Q: What does PBE+U give for gadolinium platinum gallium germanide (Gd₃Pt₂Ga₅Ge₄) [No. 71]?
A: The net moment per formula unit is 0.00 μB.

Q: What does r²SCAN give for GaAu₂Ge₃As [No. 51]?
A: The total magnetic moment is 0.00 μB/formula unit.

Q: What does r²SCAN+U give for calcium lanthanum chromium oxide (CaLa₂CrO₆) [No. 2]?
A: The total magnetic moment is 0.00 μB per formula unit.

Task: estimate the r²SCAN+rVV10 result for yttrium aluminum oxide (Y₃AlO₆) [No. 36].
Answer: magnetic moment per formula unit 0.00 μB

Task: estimate the r²SCAN result for La3Cu4As4O2 [I4/mmm].
Answer: net magnetic moment 0.00 μB per formula unit

Q: What does r²SCAN+rVV10 give for calcium mercury fluoride (CaHg₂F₆) [No. 71]?
A: The total magnetic moment is 0.00 μB per formula unit.

Task: estimate the HSE06 result for La2CdPdO6 [P21/c].
Answer: net moment per formula unit 0.00 μB

Task: estimate the r²SCAN+D4 result for HfS2Cl2 [C2/m].
Answer: magnetic moment per formula unit 0.00 μB